Calculated properties

TlCu2BSe4 in I-4 by r2SCAN -> unit-cell volume 337.4 Å³, number of atoms in the cell 16, volume per atom 21.08 Å³